DFT results

## Zr$_{3}$Sn$_{3}$Ta$_{2}$N$_{2}$ (#69)
PET-OMAD-S (machine-learned potential) results
cell volume V (Z = 4): 717.1 Å³